DFT results

formula	functional	barrier height for electrons going from HfNBr to HfSSe [eV]
1L-HfSSe/1L-HfNBr	r²SCAN+rVV10 with HSE06 band edges	-0.777